Computed values

G0W0 from r²SCAN gives Ge$_{3}$TeSe$_{2}$ (space group P3m1) a calculated least direct gap by G0W0, before the exciton of 0.81 eV.